Q: What does r2SCAN meta-GGA give for Ta2Nb5 in I4/mmm?
A: The conventional cell volume is 252.2 Å³ and the number of formula units Z is 2.

Task: estimate the r²SCAN+D4 result for L-SbOF in Pnma.
Answer: conventional cell volume (12 atoms) 196.6 Å³

Task: estimate the r2SCAN meta-GGA result for Co3Ga in P63/mmc.
Answer: conventional cell volume (Z = 2) 91.04 Å³ and volume per atom 11.38 Å³

Q: What does r2SCAN meta-GGA give for NaLaLiInCl6 in R3?
A: The conventional cell volume (hexagonal axes, 30 atoms) is 846.8 Å³.

Q: What does MACE-MPA-0 (machine-learned potential) give for antifluorite K2OsBr6?
A: The conventional cell volume (36 atoms) is 1213 Å³.

Q: What does WC give for wurtzite ZnS in P63mc?
A: The conventional cell volume (Z = 2) is 76.68 Å³.

Task: estimate the r²SCANh result for Cu2SiTe2Se in Cmc21.
Answer: conventional cell volume (24 atoms) 578.6 Å³

Q: What does PET-OMAD-S (machine-learned potential) give for AlGe2TaO6 in Fm-3m?
A: The conventional cell volume (Z = 4) is 448.4 Å³ and the volume per atom is 11.21 Å³.

Q: What does TM give for PbMgSn2S4 in Cmmm?
A: The conventional cell volume is 364.7 Å³ and the number of atoms in the cell is 16.

Task: estimate the SevenNet-0 (machine-learned potential) result for TaNb3N4 in P-6m2.
Answer: conventional cell volume 87.10 Å³ and number of formula units Z 1

Task: estimate the r2SCAN meta-GGA result for MgIr2Ge in Fm-3m.
Answer: conventional cell volume (Z = 4) 225.4 Å³

Q: What does DFT (PBEsol) give for Ga7AlP8 in P3m1?
A: The conventional cell volume is 322.2 Å³ and the number of formula units Z is 1.

Q: What does r2SCAN meta-GGA give for Ca5Y3Mn3Ti5O24 in P1?
A: The conventional cell volume (Z = 1) is 448.8 Å³.

Task: estimate the HSE06 hybrid DFT result for AuCu3 in R-3m.
Answer: conventional cell volume (hexagonal axes) 161.1 Å³ and number of formula units Z 3

Q: What does MACE-MPA-0 (machine-learned potential) give for Sc2AlGaO6 in R3?
A: The conventional cell volume (hexagonal axes) is 315.2 Å³, the number of atoms in the cell is 30 and the volume per atom is 10.51 Å³.

Q: What does r2SCAN meta-GGA give for GaAlB2P4 in Cm?
A: The conventional cell volume is 250.6 Å³ and the number of formula units Z is 2.